{"compound": "PtAs2", "space_group": "Pa-3", "system": "interstitial H, in the growth that favours it most", "method": "r2SCAN with HSE06 band edges", "formation energy with Fermi level at valence band top (charge +1) [eV]": 1.64, "formation energy with Fermi level at valence band top (charge 0) [eV]": 2.25, "formation energy with Fermi level at valence band top (charge -1) [eV]": 3.00}
{"compound": "Lu₅GaS₉", "space_group": "P-1", "system": "F dopant on a S site (FS), site 2i at 0.09 0.98 0.81, in the growth that favours it most", "method": "r2SCAN with HSE06 band edges", "formation energy with Fermi level at valence band top (charge +1) [eV]": -0.28, "formation energy with Fermi level at valence band top (charge 0) [eV]": 2.43}